First-principles data

Calculations on a Fe_Sn center in Ag2HgSnTe3S in Cm (in the growth that favours it most) with r2SCAN+rVV10 with HSE06 band edges (remark: further charges may be stable) yield a formation energy with Fermi level at valence band top (charge 0) of 1.35 eV, a formation energy with Fermi level at valence band top (charge -1) of 1.35 eV and a formation energy with Fermi level at valence band top (charge -2) of 2.23 eV.
Calculations on C on O's site in calcite-type InBO3 in R-3c (in the growth that favours it most) with r2SCAN with HSE06 band edges (remark: further charges may be stable) yield a formation energy with Fermi level at valence band top (charge +2) of -0.29 eV, a formation energy with Fermi level at valence band top (charge +1) of 1.78 eV, a formation energy with Fermi level at valence band top (charge 0) of 4.52 eV and a formation energy with Fermi level at valence band top (charge -1) of 7.55 eV.
Calculations on a Mg_Dy center in TlDySe2 in R-3m (in the growth that favours it most) with r2SCAN+rVV10 with HSE06 band edges yield a formation energy with Fermi level at valence band top (charge 0) of 0.15 eV and a formation energy with Fermi level at valence band top (charge -1) of 0.16 eV.
Calculations on an O_N center in Zn2Sn2As3N in C2 (in equilibrium with the phases into which the crystal would decompose) with r2SCAN with HSE06 band edges yield a formation energy with Fermi level at valence band top (charge +1) of 0.49 eV and a formation energy with Fermi level at valence band top (charge 0) of 0.76 eV.
Calculations on a F_S center in AgPS in Pnma (in the growth that favours it most) with r2SCAN with HSE06 band edges yield a formation energy with Fermi level at valence band top (charge +1) of 0.71 eV and a formation energy with Fermi level at valence band top (charge -1) of 1.75 eV.
Calculations on an O_i center in K2TeO3 (potassium tellurate(IV)) in P-3 (in the growth that favours it most) with r2SCAN with HSE06 band edges (remark: further charges may be stable) yield a formation energy with Fermi level at valence band top (charge 0) of 0.69 eV, a formation energy with Fermi level at valence band top (charge -1) of 3.33 eV and a formation energy with Fermi level at valence band top (charge -2) of 7.00 eV.
Calculations on In on Cd's site in AgCd2InSe4 in I-42m (in the growth that favours it most) with r2SCAN+rVV10 with HSE06 band edges yield a formation energy with Fermi level at valence band top (charge +1) of -0.71 eV and a formation energy with Fermi level at valence band top (charge 0) of 0.47 eV.
With r2SCAN with HSE06 band edges, we obtain for a N_O center in Sr7Hf(BO3)6 in R-3 (site 18f at 0.04 0.16 0.38, in the growth that favours it most) a formation energy with Fermi level at valence band top (charge +1) of 1.78 eV, a formation energy with Fermi level at valence band top (charge 0) of 2.48 eV and a formation energy with Fermi level at valence band top (charge -1) of 4.82 eV.
Calculations on a Te_i center in gamma-tellurium(IV) oxide (in the growth that favours it most) with r2SCAN with HSE06 band edges yield a formation energy with Fermi level at valence band top (charge -2) of 9.25 eV.
Calculations on interstitial Li in Ti(SeO3)2 in P21/c (in the growth that favours it most) with r2SCAN with HSE06 band edges (remark: further charges may be stable) yield a formation energy with Fermi level at valence band top (charge +1) of -1.98 eV and a formation energy with Fermi level at valence band top (charge 0) of 1.43 eV.
Calculations on an Al_Te center in ScAlTeO6 in P-31c (in the growth that favours it most) with r2SCAN with HSE06 band edges (remark: further charges may be stable) yield a formation energy with Fermi level at valence band top (charge 0) of 5.09 eV, a formation energy with Fermi level at valence band top (charge -1) of 6.96 eV, a formation energy with Fermi level at valence band top (charge -2) of 8.57 eV and a formation energy with Fermi level at valence band top (charge -3) of 11.02 eV.
With r2SCAN with HSE06 band edges, we obtain for a La_Sr center in SrCuInS3 in P21/m (in the growth that favours it most) (remark: further charges may be stable) a formation energy with Fermi level at valence band top (charge +1) of -0.40 eV and a formation energy with Fermi level at valence band top (charge -1) of 2.93 eV.
With r2SCAN+rVV10 with HSE06 band edges, we obtain for In on Cd's site in Cd3Te2Se in Cc (site 4a at 0.0 0.24 0.52, in the growth that favours it most) a formation energy with Fermi level at valence band top (charge +1) of -0.89 eV, a formation energy with Fermi level at valence band top (charge 0) of 0.56 eV and a formation energy with Fermi level at valence band top (charge -1) of 2.81 eV.
Calculations on a Sr_Zr center in Sr6ZrO8 in Fm-3m (in the growth that favours it most) with r2SCAN with HSE06 band edges yield a formation energy with Fermi level at valence band top (charge -1) of 4.30 eV and a formation energy with Fermi level at valence band top (charge -2) of 6.10 eV.
With r2SCAN with HSE06 band edges, we obtain for an Al_Mg center in MgZnSeS in P3m1 (in the growth that favours it most) a formation energy with Fermi level at valence band top (charge +1) of -2.30 eV and a formation energy with Fermi level at valence band top (charge 0) of 0.52 eV.
With r2SCAN+rVV10 with HSE06 band edges, we obtain for a V_Bi center in BaMg5Bi4 in P-3m1 (site 2d at 1/3 2/3 0.4, in the growth that favours it most) a formation energy with Fermi level at valence band top (charge +3) of 1.65 eV, a formation energy with Fermi level at valence band top (charge +2) of 1.61 eV, a formation energy with Fermi level at valence band top (charge +1) of 1.36 eV, a formation energy with Fermi level at valence band top (charge 0) of 1.88 eV, a formation energy with Fermi level at valence band top (charge -1) of 2.56 eV and a formation energy with Fermi level at valence band top (charge -2) of 3.44 eV.